Calculated properties

In$_{2}$AlP$_{3}$ (space group I$\bar{4}$m2, no. 119), temperature: 300, mass of: P, mass: 121.8
functional: Boltzmann equation in the hybrid HSE06, with P's mass set to 121.8
mean lattice thermal conductivity at 300 K by the Boltzmann equation in HSE06, with one element's mass changed: 24.43 W/(m K)
lattice thermal conductivity in its best direction at 300 K by the Boltzmann equation in HSE06, with one element's mass changed: 27.48 W/(m K)
lattice thermal conductivity in its worst direction at 300 K by the Boltzmann equation in HSE06, with one element's mass changed: 18.35 W/(m K)
ratio of the best direction's lattice thermal conductivity to the worst's at 300 K by the Boltzmann equation in HSE06, with one element's mass changed: 1.50
mean lattice thermal conductivity with one isotope of each element at 300 K by the Boltzmann equation in HSE06, with one element's mass changed: 24.46 W/(m K)
mean width of the phonons, as a share of their frequency, at 300 K by the Boltzmann equation in HSE06, with one element's mass changed: 0.44 %

Rb$_{2}$CrI$_{2}$Cl$_{2}$ (space group Cmce, no. 64)
functional: r²SCAN+U+rVV10
electrons per atom (filled shells, Cl 3p): 5.6
band centre from the valence band top (filled shells, Cl 3p): -3.59 eV

NaLiCaBr$_{4}$ (space group Cm, no. 8)
functional: PBEsol
density: 3.288 g/cm³
mean distance to the nearest neighbour: 2.724 Å
lattice constant a: 14.62 Å
lattice constant b: 4.202 Å
lattice constant c: 7.034 Å
β of the conventional cell: 114.5 °

Sc2Rh4ZnAl (space group P4/mmm)
functional: r2SCAN
shear modulus: 79.0 GPa
Young's modulus: 206 GPa
Poisson ratio: 0.30
density: 8.34 g/cm³
hydrostatic bulk modulus: 174 GPa
universal anisotropy index: 0.00

antiperovskite Sr$_{3}$BiN
functional: r2SCAN
density: 5.66 g/cm³
energy above competing phases: -167 meV/atom
cohesive energy: 3.56 eV/atom

YNi$_{4}$As$_{2}$ (space group R$\bar{3}$m, no. 166)
functional: r2SCAN
absorption of a small sphere in water (400 to 700 nm): 22 μm²/μm³
absorption of a small sphere in water (700 to 1350 nm): 6.7 μm²/μm³

PtV2S6 (space group C2/m)
functional: r²SCAN+rVV10
states at the Fermi level per eV per atom of its element (Pt 5d): 0.035
states at the Fermi level per eV per atom of its element (V 3d): 0.33
states at the Fermi level per eV per atom of its element (S 3p): 0.15

amorphous In50Hf30Ga20 oxide
functional: r²SCAN+rVV10
remark: a learned potential made the glass
electronic dielectric constant: 4.18
static dielectric constant: 16.2

C$_{8}$H$_{5}$CuN$_{2}$O$_{2}$ (space group P2$_{1}$/c, no. 14)
functional: r²SCAN+rVV10
hole mass (along c): 10 m_e
hole mass (along b): 22 m_e

Heusler VNi$_{2}$Ga, (110) surface, 4.0 Å film
functional: HSE06
remark: doubtful: it includes the strain energy of another functional's geometry
surface energy: 1.97 J/m²

CoRuSe4 (space group P21/c)
functional: r²SCAN with spin–orbit coupling
spin magnetisation: 0.11 T

AuZn2Ga8 (space group C2/m)
functional: r2SCAN
reflectance (450 nm): 75 %
reflectance (550 nm): 75 %
reflectance (633 nm): 75 %
reflectance (650 nm): 76 %

NbPt$_{3}$Si (space group P4/nmm, no. 129)
functional: r2SCAN
density: 14.94 g/cm³
energy above competing phases: 22 meV/atom
cohesive energy: 6.39 eV/atom
states at Fermi level: 0.31 per eV per atom

UH2I2Cl2 (space group C2/m)
functional: r²SCAN+rVV10
volume: 30.2 Å³ per atom

CdZnO2 (space group Pmn21)
functional: GW (G0W0 from r²SCAN)
quasiparticle weight at valence top: 0.69
quasiparticle weight at conduction bottom: 0.76

MnCoRuGe (space group F-43m)
functional: r2SCAN
largest spin moment within a sphere: 3.45 μB

W$_{2}$Mo$_{3}$Si$_{3}$ (space group Ibam, no. 72)
functional: r2SCAN
mean interband ε2 from 800 to 2500 nm: 60

CaCePd₂P₂ (space group No. 164)
functional: r2SCAN
volume: 19.9 Å³ per atom

NaAuZn$_{2}$Sn (space group I4mm, no. 107)
functional: AM05
energy of formation: -0.11 eV per atom

Mg$_{4}$LaY (space group F$\bar{4}$3m, no. 216), Li-for-Mg substitution, 1 in 32
functional: r2SCAN
density of states within about 0.4 eV of the Fermi level: 0.921 states/eV per atom

Ta3Hf on amorphous ZrO2
functional: r²SCAN with HSE06 band edges
remark: a learned potential made the glass; doubtful
hole barrier: 4.037 eV

Na2CaCuBr5 (space group Cmc21)
functional: r²SCAN+rVV10
hole mass (along a): 1.5 m_e
hole mass (along c): 4.8 m_e

K$_{3}$Er$_{2}$TmO$_{6}$ (space group C2/m, no. 12)
functional: r2SCAN
remark: 4f levels left out
calculated band gap: 4.61 eV

BiNiSbO6 (space group P42nm)
functional: r²SCAN+U
electrons per atom (filled shells, Sb 5s): 0.7
band centre from the valence band top (filled shells, Sb 5s): -8.14 eV
electrons per atom (filled shells, Sb 5p): 1.0
band centre from the valence band top (filled shells, Sb 5p): -4.72 eV
electrons per atom (filled shells, O 2p): 5.0
band centre from the valence band top (filled shells, O 2p): -2.60 eV